DFT results

Hf₂CS (space group #160) by PET-OMat-S (machine-learned potential) -> unit cell volume (hexagonal axes) 178.9 Å³, number of formula units Z 3, volume per atom 14.91 Å³
dititanium nitride (space group #227) by r2SCAN meta-GGA -> unit cell volume (Z = 16) 592.8 Å³, volume per atom 12.35 Å³
CsSe3S3 (space group P-1) by r²SCAN+rVV10 -> unit cell volume 855.7 Å³, number of atoms in the cell 28
Mo₂WMn₆Si₃ (space group #12) by r2SCAN meta-GGA -> volume of the unit cell (24 atoms) 285.3 Å³, volume per atom 11.89 Å³
TaNb₃Mo₂C₃ (space group #156) by r2SCAN meta-GGA -> unit cell volume (9 atoms) 121.5 Å³, volume per atom 13.50 Å³
neodymium(III) sulfide (space group #164) by SevenNet-0 (machine-learned potential) -> conventional cell volume 127.9 Å³, number of atoms in the cell 5
Ni₄GeSi₃ (space group #146) by SevenNet-0 (machine-learned potential) -> unit cell volume (hexagonal axes, 24 atoms) 283.4 Å³, volume per atom 11.81 Å³
hexagonal Bi₂Ge₂Te₅ by rev-vdW-DF2 -> volume of the conventional unit cell (9 atoms) 281.2 Å³
Zr₂Se₃Te (space group #187) by r²SCAN+D3(BJ) -> cell volume (12 atoms) 319.5 Å³
Hf7ZrO16 (space group P-1) by r²SCAN+rVV10 -> volume of the conventional unit cell 549.6 Å³, number of atoms in the cell 48
HgZn₅Se₂Te₄ (space group #156) by HSE06 hybrid DFT -> unit cell volume 335.8 Å³, number of atoms in the cell 12
HgZn₃S₄ (space group #8) by PBEsol+D3(BJ) -> unit cell volume 321.5 Å³, number of formula units Z 2
Mg₂Sc₆O (space group #225) by MS0 -> unit-cell volume (36 atoms) 765.0 Å³, volume per atom 21.25 Å³
SrZnSbI (space group #166) by r²SCAN+rVV10 -> unit cell volume (hexagonal axes) 795.6 Å³, number of atoms in the cell 24
ErNi2ScO5 (space group P-1) by HSE06 hybrid DFT -> unit-cell volume 381.2 Å³, number of formula units Z 4, volume per atom 10.59 Å³
Ga₅AlN₆ (space group #21) by PET-OMat-S (machine-learned potential) -> volume of the conventional unit cell (24 atoms) 277.5 Å³